{"compound": "Cl₄MgNa₂", "space_group": "Pbam", "method": "DD-RSH-CAM", "theoretical DD-RSH-CAM minimum direct gap minus fundamental gap [eV]": 0.01}